DFT results

tetragonal MoCr₂PtN (P4/mmm, #123) was studied in r2SCAN, where its absorption cross section per particle volume (C_abs/V) for a small sphere immersed in water, 400 to 700 nm equals 13 μm²/μm³ and its absorption cross section per particle volume (C_abs/V) for a small sphere immersed in water, 700 to 1350 nm equals 4.3 μm²/μm³. Within r²SCAN+SOC, tetragonal Co₃MnN₄ (I-42m, #121) is found to have an orbital moment of Mn for c-axis magnetisation of -0.009 Bohr magnetons and an orbital moment of Mn for a-axis magnetisation of -0.003 Bohr magnetons. Within MACE-MPA-0 (machine-learned potential), cubic ZrNi₄Cu (F-43m, #216) (remark: without LO-TO splitting) is found to have a highest-frequency Γ mode without LO–TO splitting of 341 1/cm. Within HSE06, triclinic C₁₉H₁₅N₃O₂ (P-1, #2) is found to have a theoretical E_gap of 2.63 eV. Within r²SCAN shifted to the HSE06 gap, Na3GaF6 (P21/c) is found to have a direct absorption onset at α = 1 μm⁻¹ of 8.80 eV, a theoretical E_onset − Eg of 0.20 eV, a direct absorption onset at α = 10 μm⁻¹ of 9.13 eV, an α_dir(589 nm) of 0.00 per μm and a η_max of an ideal 0.5 μm thick solar cell (direct transitions only) of 0.0 %. Within r²SCAN+rVV10, hexagonal Ba₄Rh₂CuZn (P-6m2, #187) is found to have a bulk modulus K of 22 GPa. Within r²SCAN+rVV10 with HSE06 band edges, a Mg dopant on a Cu site in tetragonal NaLi₂CuBr₄ (I-42m, #121) (host decomposition products as atomic reservoirs) (remark: further charges may be stable) is found to have a defect formation energy at mid-gap of 1.85 eV. triclinic CaSn₂S₅ (P-1, #2) was studied in r²SCAN+rVV10, where its mean atoms-in-molecules (AIM) charge on Ca equals 1.58 e, its mean atoms-in-molecules (AIM) charge on Sn equals 1.65 e and its mean atoms-in-molecules (AIM) charge on S equals -0.97 e.